- Ca3Al2F12 [Ia-3d, no. 230]: r2SCAN+rVV10 unit cell volume 1684 Å³, number of atoms in the cell 136